DFT results

DFT-HSE06 run on In2CuTi2Zr [No. 139] finished: cell volume V = 441.7 Å³, number of atoms in the cell = 24
DFT-r2SCAN run on Mn2KBr7 [No. 65] (remark: not the ground state) finished: cell volume V (20 atoms) = 638.6 Å³
PET-OMAD-S (machine-learned potential) run on SiO2 [I4/mmm] finished: cell volume V = 423.8 Å³, number of formula units Z = 8
DFT-r2SCAN run on Rh3TiY2 [No. 123] finished: cell volume V = 108.9 Å³, number of atoms in the cell = 6, volume per atom = 18.15 Å³
BEEF-vdW run on PtF2 [No. 205] finished: cell volume V = 167.4 Å³, number of atoms in the cell = 12, volume per atom = 13.95 Å³
r2SCAN+U run on VBa2O4 [No. 139] finished: cell volume V (Z = 2) = 212.7 Å³, volume per atom = 15.19 Å³
DFT (LDA) run on GaTeCl [No. 11] finished: cell volume V = 161.5 Å³, number of atoms in the cell = 6
DFT-r2SCAN run on AlGa2Pt5 [No. 55] finished: cell volume V = 236.2 Å³, number of atoms in the cell = 16
r2SCAN+rVV10 run on 1T-Gd2CCl2 finished: cell volume V = 112.2 Å³, number of atoms in the cell = 5, volume per atom = 22.45 Å³
PET-OMAD-S (machine-learned potential) run on Pb2SiGe7 [No. 44] finished: cell volume V = 512.5 Å³, number of atoms in the cell = 20
DFT-PBEsol run on Al5AgW2Ti [No. 42] finished: cell volume V (Z = 4) = 554.1 Å³
DFT-PBEsol run on Al3AgCo2 [No. 123] finished: cell volume V (6 atoms) = 76.90 Å³